Computed values

crystal & theory & remark & result \\
\hline
C2/m As₂Te₃(001) deposited on R3̄m GeSb₂Te₄(0001) & r2SCAN+rVV10 & - & work of separation 0.31 J/m²; shortest distance across 3.36 Å; interface dipole 0.09 eV \\
Pm3̄m Pd₃Sn(111) deposited on R3̄m B₁₃C₂(0001) & r2SCAN+rVV10 & - & work of separation 3.62 J/m²; shortest distance across 2.11 Å; contact potential -0.550 eV \\
P4₂/mnm IrO₂(100) deposited on Fm3̄m Cu(110) & r2SCAN+rVV10 & - & work of separation 2.41 J/m²; shortest distance across 1.92 Å; contact potential 1.56 eV \\
Pa3̄ RuS₂(100) deposited on Pm3̄m BaSnO₃(100) & r2SCAN+rVV10 & - & work of separation 1.08 J/m²; shortest distance across 2.55 Å; interface dipole -0.566 eV \\
Fd3̄m LaNi₂(110) deposited on F4̄3m ZnS(110) & r2SCAN+rVV10 & this method failed a lab check: work of separation & work of separation 1.58 J/m² \\
Pnma NaMgF₃(001) deposited on P31c Si₃N₄(101̄0) & r2SCAN+rVV10 & - & work of separation 2.45 J/m²; shortest distance across 1.67 Å; interface dipole -3.75 eV \\
Cu(111)/Mo₂N(101) (anti-anatase structure) & r2SCAN+rVV10 & - & work of separation 2.74 J/m²; work of adhesion (at most twice the metal's surface energy) 2.74 J/m²; contact angle 61 degrees; spacing 1.77 Å \\
Fm-3m Al(100) on P4/nmm ThOTe(001) & r2SCAN+rVV10 & this method failed a lab check: work of separation & work of separation 0.438 J/m² \\
Cm InGa₃N₄(010) [wurtzite (11-20)] deposited on Fm3̄m Mg₂Si(111) & r2SCAN+rVV10 & - & work of separation 1.67 J/m²; shortest distance across 2.02 Å; interface dipole 1.09 eV \\
Fm3̄m Au(100) deposited on P4₂/ncm AuBr(001) & r2SCAN+rVV10 & this method failed a lab check: work of separation & work of separation 0.46 J/m² \\
Tl(0001) on YPO4(100) (zircon structure) & r2SCAN+rVV10 & this method failed a lab check: a work of adhesion's change between two substrates & work of separation 0.49 J/m²; work of adhesion (at most twice the metal's surface energy) 0.49 J/m²; contact angle 88 degrees \\
P4/mmm NbRu(101) deposited on R3̄m PdCoO₂(011̄2) & r2SCAN+rVV10 & - & work of separation 3.45 J/m²; shortest distance across 2.00 Å; contact potential -0.598 eV \\
P6322 Ni3N(0001) on I4/mmm Sr2TiO4(001) & r2SCAN+rVV10 & this method failed a lab check: work of separation & work of separation 1.23 J/m² \\
Fd3̄m ZrW₂(111) deposited on P6₃/mmc La(0001) & r2SCAN+rVV10 & - & work of separation 3.56 J/m²; shortest distance across 2.72 Å; contact potential 1.51 eV \\
P3̄m1 CaO₂H₂(0001) deposited on P6₃mc ZnO(101̄0) & r2SCAN+rVV10 & - & work of separation 0.876 J/m²; shortest distance across 1.52 Å; interface dipole -2.76 eV \\
Pm3̄m NiAl(110) deposited on F4̄3m HoNiSb(110) & r2SCAN+rVV10 & this method failed a lab check: work of separation & work of separation 2.06 J/m² \\